Calculated properties

Formula; Symmetry; Theory; Largest local moment [μ_B]; μ0M [T]; Energy of the lowest non-ferromagnetic order relative to the ferromagnetic state [meV per magnetic atom]
Sn2FeSbO8; P2; r2SCAN+U; 3.99; 0.00; -5